SrGa2 (strontium digallide) [P6/mmm], (10-12) face; r2SCAN+rVV10; surface energy 1.14 J m⁻²
3R-molybdenum diselenide [R3m], +1.2% (0001) biaxial strain; DFT (LDA); E_strain 3.751 meV per atom; mean in-plane normal stress in the tension-positive convention 2.656 GPa
Y8Ge5Te [I-4]; DFT-r2SCAN; Fermi-level density of states 0.55 per eV per atom
(NH4)2HAsO4 [P2_1/c]; r2SCAN+rVV10; energy above the ground-state hull 8 meV per atom; cohesive energy 3.67 eV/atom; density ρ 2.09 g/cc [measured: density 1.99 g/cm³ (298 K)]